compound  symmetry  case  method  result
Pb7Sn3  C2/m  +2% (001) biaxial strain  PET-OMAD-S (machine-learned potential)  lowest ω_opt(Γ) (< 0 if imaginary) 21.29 cm⁻¹
CH4  C2/c  6 GPa  rVV10  lowest ω_opt(Γ) (< 0 if imaginary) 136.3 cm⁻¹
Rb3TeF  Pm-3m  +2% biaxial strain in the (001) plane  DFT-r2SCAN  lowest ω_opt(Γ) (< 0 if imaginary) 44.69 cm⁻¹
stannite-type Ag2ZnGeSe4  -  -  DFT-r2SCAN  lowest ω_opt(Γ) (< 0 if imaginary) 35.51 cm⁻¹
BaPdCdGa  R3m  uniaxial [0001] strain of -2%  DFT-r2SCAN  lowest ω_opt(Γ) (< 0 if imaginary) 64.58 cm⁻¹
TlSbF6  R-3  -  DFT-PBEsol  lowest ω_opt(Γ) (< 0 if imaginary) 30.94 cm⁻¹; average electronic part of the relative permittivity 2.499; long-wavelength index of refraction (isotropic average) 1.581; birefringence Δn (n_e − n_o) 0.026
Li2TlAsBr6  R-3  same cell size and shape as Li2TlSbBr6  DFT-HSE06  lowest ω_opt(Γ) (< 0 if imaginary) -32.56 cm⁻¹
monoclinic LaS2  -  -  DFT-PBEsol  lowest ω_opt(Γ) (< 0 if imaginary) 70.20 cm⁻¹; Tr(κ_L)/3 at room temperature 3.725 W/m·K; average lattice thermal conductivity of the isotopically pure crystal at room temperature 3.736 W/m·K
Fe3CoMn2  P4/mmm  2.5 GPa  SevenNet-l3i5 (machine-learned potential)  lowest ω_opt(Γ) (< 0 if imaginary) 84.24 cm⁻¹
Ti5Fe  P4/mmm  -  DFT-HSE06  lowest ω_opt(Γ) (< 0 if imaginary) 119.1 cm⁻¹
half-Heusler HfPdSn  F-43m  -  HSE12s  lowest ω_opt(Γ) (< 0 if imaginary) 154.0 cm⁻¹
Ba4CaS5  R-3m  -  DFT-HSE06  lowest ω_opt(Γ) (< 0 if imaginary) 45.70 cm⁻¹
Hf8V3CrIr4  Pm-3m  -  PET-OMat-S (machine-learned potential)  lowest ω_opt(Γ) (< 0 if imaginary) 83.57 cm⁻¹
TaPd6Bi  P4/mmm  -  rev-vdW-DF2  lowest ω_opt(Γ) (< 0 if imaginary) 52.12 cm⁻¹
RuNO2F6  Cmmm  3 GPa  SevenNet-0+D3(BJ) (machine-learned potential)  lowest ω_opt(Γ) (< 0 if imaginary) -44.06 cm⁻¹
CsBeAs  P4/nmm  -  WC  lowest ω_opt(Γ) (< 0 if imaginary) 53.19 cm⁻¹